Computed values

a dielectric-dependent hybrid with spin–orbit coupling predicts that β-Al0.75In0.25GaO3/β-Ga2O3 on β-Al0.75In0.25GaO3(010) (remark: this method failed a lab check: barrier for holes) has a hole barrier from the first layer into the second of 0.020 eV.
DFT-r2SCAN gives rhombohedral CuPd3Sr2 (R-3m, no. 166) an interband ε2 (3 eV) of 9.8 and an interband ε2 (5 eV) of 6.2.